DFT results

r2SCAN gives Nb2Pd3Pt4 [C2/m] an E_form of -0.59 eV atom⁻¹.